niobium diarsenide in C2/m
functional: r2SCAN
minimum first-shell coordination distance d_min of As: 2.445 Å
distance from As to its farthest first-shell neighbor: 3.065 Å